| Formula | Space group | System | Functional | Remark | Result |
|---|---|---|---|---|---|
| CoRuAl2 | P4/mmm | 2 + 2 superlattice | DFT (LDA) | - | density of electronic states g(E) within roughly 0.4 eV on either side of the Fermi level 0.581 states/eV per atom |
| rock salt lanthanum monoantimonide | Fm-3m, cubic | - | SCAN | - | density of electronic states g(E) within roughly 0.4 eV on either side of the Fermi level 0.134 states/eV per atom |
| cubic ordered Hf0.75Ti0.25C | Pm-3m, cubic | - | DFT-PBEsol | - | density of electronic states g(E) within roughly 0.4 eV on either side of the Fermi level 0.155 states/eV per atom; Voigt–Reuss–Hill shear modulus 190.0 GPa; VRH Young's modulus 456.4 GPa; highest Γ-point phonon frequency of the simulation cell 607.1 cm^-1; E_mix (ref. TiC and HfC, both Fm-3m) 46.35 meV atom⁻¹; ν (Hill average) 0.201 |
| Be | P63/mmc | - | DFT-PBEsol | - | density of electronic states g(E) within roughly 0.4 eV on either side of the Fermi level 0.070 states/eV per atom |
| tetragonal PtAu | P4/mmm, tetragonal | - | DFT-PBE | doubtful | density of electronic states g(E) within roughly 0.4 eV on either side of the Fermi level 0.845 states/eV per atom |
| alpha-tantalum metal | - | - | DFT (r2SCAN) | - | density of electronic states g(E) within roughly 0.4 eV on either side of the Fermi level 1.248 states/eV per atom |
| cubic MoCoSi | F-43m, cubic | point defect Al_Si, 25% Al substitution | BLYP | doubtful: the average over energy may be far from the value at the Fermi level itself, and can even change the other way | density of electronic states g(E) within roughly 0.4 eV on either side of the Fermi level 0.931 states/eV per atom; spin polarisation of the electronic states near the Fermi level 18.85 % |
| tetragonal ordered Ag3In0.5Ga0.5 | P4/mmm, tetragonal | - | DFT-PBEsol | - | density of electronic states g(E) within roughly 0.4 eV on either side of the Fermi level 0.300 states/eV per atom |
| orthorhombic ordered Mo0.5W0.5C | Pmc2_1, orthorhombic | (2,2) superlattice | DFT (LDA) | - | density of electronic states g(E) within roughly 0.4 eV on either side of the Fermi level 0.191 states/eV per atom |
| cubic Ag6SbAsO8 | P23, cubic | - | DFT (LDA) | - | density of electronic states g(E) within roughly 0.4 eV on either side of the Fermi level 0.376 states/eV per atom |
| tetragonal HfVSi | P4/nmm, tetragonal | point defect Ge_Si, on 1 of 8 sublattice sites | DFT-PBEsol | - | density of electronic states g(E) within roughly 0.4 eV on either side of the Fermi level 0.478 states/eV per atom |
| CaNiGeH | P4/nmm | - | DFT-PBE | - | density of electronic states g(E) within roughly 0.4 eV on either side of the Fermi level 0.371 states/eV per atom |
| C49 TiSi2 | Cmcm | neutral Si vacancy (8-fold site), 30-atom cell | LAK | - | density of electronic states g(E) within roughly 0.4 eV on either side of the Fermi level 0.297 states/eV per atom |
| cubic ScLiSn | F-43m, cubic | point defect V_Sn⁰, 24-atom supercell | DFT-PBEsol | - | density of electronic states g(E) within roughly 0.4 eV on either side of the Fermi level 0.411 states/eV per atom |
| vacancy-ordered double perovskite potassium hexabromoosmate(IV) | - | point defect Cl_Br, on 1 of 24 sublattice sites | DFT-PBEsol | - | density of electronic states g(E) within roughly 0.4 eV on either side of the Fermi level 0.453 states/eV per atom; spin polarisation of the electronic states near the Fermi level -63.87 %; net spin magnetization integrated over the cell 8 μ_B; maximum site-projected spin moment 1.404 μ_B |
| TiNb2B6 | R-3m | - | DFT-PBEsol | doubtful | density of electronic states g(E) within roughly 0.4 eV on either side of the Fermi level 0.252 states/eV per atom; E_mix (ref. TiB2 and NbB2, both P6/mmm) -19.89 meV atom⁻¹ |
| cubic Mg3PbS4 | Pm-3m, cubic | - | LAK | - | density of electronic states g(E) within roughly 0.4 eV on either side of the Fermi level 0.011 states/eV per atom; E_mix (ref. PbS and MgS, both Fm-3m) 209.6 meV atom⁻¹ |
| cubic Co3OsAl4 | Im-3m, cubic | - | DFT (LDA) | - | density of electronic states g(E) within roughly 0.4 eV on either side of the Fermi level 0.436 states/eV per atom; Voigt–Reuss–Hill shear modulus 137.6 GPa; VRH Young's modulus 341.9 GPa; highest Γ-point phonon frequency of the simulation cell 438.5 cm^-1; E_mix (ref. OsAl and CoAl, both Pm-3m) 6.035 meV atom⁻¹; ν (Hill average) 0.242 |
| cubic ordered YZn0.5Hg0.5 | Fm-3m, cubic | - | DFT-PBEsol | doubtful: the average over energy may be far from the value at the Fermi level itself, and can even change the other way | density of electronic states g(E) within roughly 0.4 eV on either side of the Fermi level 0.935 states/eV per atom |
| RhAl | R-3m | - | DFT-PBE | doubtful | density of electronic states g(E) within roughly 0.4 eV on either side of the Fermi level 0.301 states/eV per atom |
| B2 nickel monoaluminide | - | - | DFT-PBE | - | density of electronic states g(E) within roughly 0.4 eV on either side of the Fermi level 0.422 states/eV per atom |
| TiSTe | - | two-dimensional crystal, at an in-plane biaxial strain of +3% | AM05 | - | density of electronic states g(E) within roughly 0.4 eV on either side of the Fermi level 0.376 states/eV per atom |
| C15 HfFe2 | Fd-3m | Mn substituting for Fe, 1 in 16 | DFT-PBE | - | density of electronic states g(E) within roughly 0.4 eV on either side of the Fermi level 0.773 states/eV per atom; spin polarisation of the electronic states near the Fermi level 0.07 %; net spin magnetization integrated over the cell 26.04 μ_B; maximum site-projected spin moment 1.974 μ_B |
| rhombohedral ordered InP0.5Sb0.5 | R3m, rhombohedral | point defect Sn_In (next to 1 P and 3 Sb), 25% Sn substitution | DFT-PBEsol | - | density of electronic states g(E) within roughly 0.4 eV on either side of the Fermi level 0.328 states/eV per atom |